Computed values

magnesium cadmium zinc oxide (Mg<sub>6</sub>CdZnO<sub>8</sub>) [P4/mmm], H interstitial, in the growth that favours it most | r2SCAN with HSE06 band edges | midgap formation energy: 2.10 eV
potassium silver neptunium bromide (KAgNpBr<sub>6</sub>) [P-31c], Mössbauer signal from 237Np nuclei | r2SCAN | neptunium isomer shift referenced to NpAl<sub>2</sub>: -2 mm/s
La<sub>6</sub>P<sub>2</sub>NTe<sub>3</sub> [C2/m] | r2SCAN+rVV10 | La 5d orbital occupancy per atom: 2.0 | occupied La 5d band center relative to the Fermi level: -2.80 eV | La 4f orbital occupancy per atom: 0.2 | occupied La 4f band center relative to the Fermi level: -2.29 eV | P 3p orbital occupancy per atom: 3.7 | occupied P 3p band center relative to the Fermi level: -2.63 eV
LaPt<sub>6</sub>Ge<sub>3</sub>Si [P-6m2] | r2SCAN | lanthanum electric field gradient (V<sub>zz</sub>): -6.15 ×10²¹ V/m² | EFG asymmetry parameter η at the La site: 0.00 | magnitude of the La quadrupole coupling constant: 30.6 MHz | highest nuclear quadrupole resonance frequency of lanthanum: 6.56 MHz | germanium electric field gradient (V<sub>zz</sub>): -6.07 ×10²¹ V/m² | EFG asymmetry parameter η at the Ge site: 0.76
(NH<sub>4</sub>)<sub>2</sub>ZnF<sub>4</sub> [P2<sub>1</sub>/c] | r2SCAN+rVV10 | atomic volume: 7.6 Å3/atom
CsPb2NpCl8 [P-1] | r2SCAN+U | Cs 5p orbital occupancy per atom: 6.0 | band center ε_5p − E<sub>VBM</sub> of occupied Cs states: -7.60 eV | Pb 6s orbital occupancy per atom: 2.0 | band center ε_6s − E<sub>VBM</sub> of occupied Pb states: -7.30 eV | Pb 6p orbital occupancy per atom: 1.2 | Np 6d orbital occupancy per atom: 1.6
TaMnAl intermetallic [Imma] | r2SCAN | Ta 5d projected DOS at the Fermi level (states/eV per Ta atom): 0.24 | Mn 3d projected DOS at the Fermi level (states/eV per Mn atom): 0.32 | Al 3p projected DOS at the Fermi level (states/eV per Al atom): 0.083
amorphous Si<sub>0.71</sub>Sr<sub>0.29</sub>O<sub>0.651</sub>N<sub>0.706</sub> | r2SCAN (remark: a learned potential made the glass) | zero-frequency dielectric constant: 9.257
SrMg<sub>2</sub>ZnIn intermetallic [I4mm] | r2SCAN | Sr 4d projected DOS at the Fermi level (states/eV per Sr atom): 0.80 | Zn 3d projected DOS at the Fermi level (states/eV per Zn atom): 0.007 | In 5s projected DOS at the Fermi level (states/eV per In atom): 0.038 | In 5p projected DOS at the Fermi level (states/eV per In atom): 1.16
ZnGeO<sub>3</sub> [C2/c] | r2SCAN | single-axis rms displacement u<sub>rms</sub> (Zn, 0 K): 0.043 Å | single-axis rms displacement u<sub>rms</sub> (Ge, 0 K): 0.035 Å | single-axis rms displacement u<sub>rms</sub> (O, 0 K): 0.055 Å
neodymium chromium oxide (NdCrO<sub>3</sub>) [Pnma] | r2SCAN | mean Cr spin magnetic moment including the spin polarization it induces: 2.93 Bohr magnetons
barium chromium sulfide (Ba<sub>3</sub>Cr<sub>2</sub>S<sub>6</sub>) [R-3c], neutral Ba vacancy, 44-atom cell, from the pure elements | r2SCAN (remark: not the ground state) | formation energy E<sub>f</sub>: 6.30 eV